Simulation summary

r²SCAN+rVV10 shifted to the HSE06 gap run on MgH2P2O6·4H2O (No. 2) finished: n∞ = 1.55, high-frequency dielectric constant = 2.39, index of refraction at 589 nm = 1.56, Δn (long-wavelength limit) = 0.046, refractive-index anisotropy at 589 nm = 0.047, Abbe number = 69
r²SCAN+rVV10 shifted to the HSE06 gap run on BaAu2Se2 (I41/amd) finished: n∞ = 2.52, high-frequency dielectric constant = 6.37, index of refraction at 589 nm = 2.74, Δn (long-wavelength limit) = 0.127, refractive-index anisotropy at 589 nm = 0.215, absorption threshold for vertical transitions at α = 1 μm⁻¹ = 2.29 eV
r²SCAN+U shifted to the HSE06 gap run on KMnClF2 (No. 123) finished: n∞ = 1.57, high-frequency dielectric constant = 2.48, index of refraction at 589 nm = 1.59, Δn (long-wavelength limit) = 0.069, refractive-index anisotropy at 589 nm = 0.075, Abbe number = 55
r²SCAN+rVV10 shifted to the HSE06 gap run on LiCdInSe3 (No. 8) finished: n∞ = 2.39, high-frequency dielectric constant = 5.71, index of refraction at 589 nm = 2.66, Δn (long-wavelength limit) = 0.032, refractive-index anisotropy at 589 nm = 0.043, absorption threshold for vertical transitions at α = 1 μm⁻¹ = 2.16 eV
r²SCAN+rVV10 shifted to the HSE06 gap run on C10H4Br4N2 (No. 2) finished: n∞ = 1.86, high-frequency dielectric constant = 3.46, index of refraction at 589 nm = 1.91, Δn (long-wavelength limit) = 0.131, refractive-index anisotropy at 589 nm = 0.142, Abbe number = 22
r²SCAN+U shifted to the HSE06 gap run on Fe2GeO5 (No. 2) finished: n∞ = 2.07, high-frequency dielectric constant = 4.29, index of refraction at 589 nm = 2.15, Δn (long-wavelength limit) = 0.083, refractive-index anisotropy at 589 nm = 0.098, Abbe number = 17
r²SCAN+rVV10 shifted to the HSE06 gap run on C4H4BrCsN2O3 (No. 14) finished: n∞ = 1.68, high-frequency dielectric constant = 2.84, index of refraction at 589 nm = 1.71, Δn (long-wavelength limit) = 0.202, refractive-index anisotropy at 589 nm = 0.217, Abbe number = 36
r²SCAN+U shifted to the HSE06 gap run on quadruple perovskite TmCu3Fe4O12 (No. 204) (remark: 4f levels left out) finished: n∞ = 2.85, high-frequency dielectric constant = 8.14, index of refraction at 589 nm = 4.23, absorption threshold for vertical transitions at α = 1 μm⁻¹ = 2.03 eV, computed absorption threshold measured from the band-gap energy = 0.00 eV, absorption threshold for vertical transitions at α = 10 μm⁻¹ = 2.16 eV
r²SCAN shifted to the HSE06 gap run on Li4Sn3O8 (No. 166) finished: n∞ = 1.79, high-frequency dielectric constant = 3.20, index of refraction at 589 nm = 1.82, Δn (long-wavelength limit) = 0.067, refractive-index anisotropy at 589 nm = 0.071, Abbe number = 42
r²SCAN shifted to the HSE06 gap run on Fr2ThO3 (No. 12) finished: n∞ = 1.95, high-frequency dielectric constant = 3.79, index of refraction at 589 nm = 1.99, Δn (long-wavelength limit) = 0.038, refractive-index anisotropy at 589 nm = 0.037, Abbe number = 34
r²SCAN shifted to the HSE06 gap run on RbBa2AcF8 (No. 119) finished: n∞ = 1.49, high-frequency dielectric constant = 2.23, index of refraction at 589 nm = 1.50, Δn (long-wavelength limit) = 0.000, refractive-index anisotropy at 589 nm = 0.000, Abbe number = 95
r²SCAN shifted to the HSE06 gap run on Ba3Rh(CN)3 (No. 176) finished: n∞ = 2.60, high-frequency dielectric constant = 6.78, index of refraction at 589 nm = 4.09, Δn (long-wavelength limit) = 0.476, refractive-index anisotropy at 589 nm = 1.535, absorption threshold for vertical transitions at α = 1 μm⁻¹ = 1.86 eV
r²SCAN+rVV10 shifted to the HSE06 gap run on BaY2S4 (Cmcm) finished: n∞ = 2.34, high-frequency dielectric constant = 5.48, index of refraction at 589 nm = 2.47, Δn (long-wavelength limit) = 0.023, refractive-index anisotropy at 589 nm = 0.031, absorption threshold for vertical transitions at α = 1 μm⁻¹ = 2.96 eV
r²SCAN+rVV10 shifted to the HSE06 gap run on C13H11NO4 (No. 2) finished: n∞ = 1.88, high-frequency dielectric constant = 3.54, index of refraction at 589 nm = 2.05, Δn (long-wavelength limit) = 0.719, refractive-index anisotropy at 589 nm = 1.067, absorption threshold for vertical transitions at α = 1 μm⁻¹ = 2.99 eV
r²SCAN shifted to the HSE06 gap run on Na3La2YS6 (No. 12) finished: n∞ = 2.20, high-frequency dielectric constant = 4.86, index of refraction at 589 nm = 2.31, Δn (long-wavelength limit) = 0.116, refractive-index anisotropy at 589 nm = 0.139, Abbe number = 15
r²SCAN+U shifted to the HSE06 gap run on Mn2AsPO7 (No. 8) finished: n∞ = 1.75, high-frequency dielectric constant = 3.05, index of refraction at 589 nm = 1.77, Δn (long-wavelength limit) = 0.027, refractive-index anisotropy at 589 nm = 0.029, Abbe number = 49
r²SCAN+rVV10 shifted to the HSE06 gap run on NaH2I (No. 59) finished: n∞ = 1.65, high-frequency dielectric constant = 2.72, index of refraction at 589 nm = 1.69, Δn (long-wavelength limit) = 0.063, refractive-index anisotropy at 589 nm = 0.068, Abbe number = 27
r²SCAN shifted to the HSE06 gap run on CdNpTiO6 (P-31c) finished: n∞ = 2.21, high-frequency dielectric constant = 4.87, index of refraction at 589 nm = 2.28, Δn (long-wavelength limit) = 0.265, refractive-index anisotropy at 589 nm = 0.298, Abbe number = 22
r²SCAN+rVV10 shifted to the HSE06 gap run on CsGeSbTe3 (P21/m) finished: n∞ = 3.56, high-frequency dielectric constant = 12.7, index of refraction at 589 nm = 3.77, Δn (long-wavelength limit) = 0.895, refractive-index anisotropy at 589 nm = 0.658, absorption threshold for vertical transitions at α = 1 μm⁻¹ = 1.33 eV
r²SCAN+rVV10 shifted to the HSE06 gap run on Cs2Rb5O2Br3 (I4/mmm) finished: n∞ = 1.66, high-frequency dielectric constant = 2.77, index of refraction at 589 nm = 1.74, Δn (long-wavelength limit) = 0.066, refractive-index anisotropy at 589 nm = 0.136, absorption threshold for vertical transitions at α = 1 μm⁻¹ = 2.17 eV
r²SCAN+rVV10 shifted to the HSE06 gap run on C13H18ClNO2S (No. 2) finished: n∞ = 1.70, high-frequency dielectric constant = 2.89, index of refraction at 589 nm = 1.73, Δn (long-wavelength limit) = 0.175, refractive-index anisotropy at 589 nm = 0.199, Abbe number = 35
r²SCAN+rVV10 shifted to the HSE06 gap run on Cu2SO4 (No. 70) finished: n∞ = 1.89, high-frequency dielectric constant = 3.57, index of refraction at 589 nm = 1.94, Δn (long-wavelength limit) = 0.119, refractive-index anisotropy at 589 nm = 0.152, Abbe number = 22
r²SCAN shifted to the HSE06 gap run on Ba2NbN3 (No. 64) finished: n∞ = 2.43, high-frequency dielectric constant = 5.90, index of refraction at 589 nm = 2.59, Δn (long-wavelength limit) = 0.120, refractive-index anisotropy at 589 nm = 0.137, Abbe number = 10
r²SCAN+U shifted to the HSE06 gap run on Ra2LaWO6 (No. 166) finished: n∞ = 2.32, high-frequency dielectric constant = 5.38, index of refraction at 589 nm = 2.09, Δn (long-wavelength limit) = 0.086, refractive-index anisotropy at 589 nm = 0.012, absorption threshold for vertical transitions at α = 1 μm⁻¹ = 1.21 eV
r²SCAN shifted to the HSE06 gap run on BaBeNpS4 (No. 11) finished: n∞ = 2.67, high-frequency dielectric constant = 7.10, index of refraction at 589 nm = 2.77, Δn (long-wavelength limit) = 0.258, refractive-index anisotropy at 589 nm = 0.528, absorption threshold for vertical transitions at α = 1 μm⁻¹ = 1.38 eV
r²SCAN+U shifted to the HSE06 gap run on BaDyCo4O7 (No. 36) finished: n∞ = 2.06, high-frequency dielectric constant = 4.23, index of refraction at 589 nm = 2.25, Δn (long-wavelength limit) = 0.044, refractive-index anisotropy at 589 nm = 0.056, absorption threshold for vertical transitions at α = 1 μm⁻¹ = 2.19 eV
r²SCAN+U shifted to the HSE06 gap run on K2UI4Br2 (No. 12) finished: n∞ = 1.86, high-frequency dielectric constant = 3.47, index of refraction at 589 nm = 1.93, Δn (long-wavelength limit) = 0.051, refractive-index anisotropy at 589 nm = 0.067, absorption threshold for vertical transitions at α = 1 μm⁻¹ = 2.89 eV
r²SCAN+rVV10 shifted to the HSE06 gap run on C8H6CaO5 (No. 14) finished: n∞ = 1.70, high-frequency dielectric constant = 2.89, index of refraction at 589 nm = 1.74, Δn (long-wavelength limit) = 0.164, refractive-index anisotropy at 589 nm = 0.189, Abbe number = 26
r²SCAN shifted to the HSE06 gap with spin–orbit coupling run on WMoTe2Se2 (No. 156) finished: n∞ = 3.79, high-frequency dielectric constant = 14.4, index of refraction at 589 nm = 4.40, Δn (long-wavelength limit) = 0.807, refractive-index anisotropy at 589 nm = 0.989, absorption threshold for vertical transitions at α = 1 μm⁻¹ = 1.28 eV
r²SCAN shifted to the HSE06 gap run on Na2CaPd2O6 (No. 12) finished: n∞ = 2.33, high-frequency dielectric constant = 5.42, index of refraction at 589 nm = 2.50, Δn (long-wavelength limit) = 0.294, refractive-index anisotropy at 589 nm = 0.371, Abbe number = 8.3
r²SCAN shifted to the HSE06 gap run on Na2TcF6 (No. 164) finished: n∞ = 1.53, high-frequency dielectric constant = 2.35, index of refraction at 589 nm = 1.55, Δn (long-wavelength limit) = 0.032, refractive-index anisotropy at 589 nm = 0.034, Abbe number = 52
r²SCAN shifted to the HSE06 gap run on PbCuScS3 (No. 63) finished: n∞ = 2.99, high-frequency dielectric constant = 8.94, index of refraction at 589 nm = 3.34, Δn (long-wavelength limit) = 0.077, refractive-index anisotropy at 589 nm = 0.118, absorption threshold for vertical transitions at α = 1 μm⁻¹ = 2.48 eV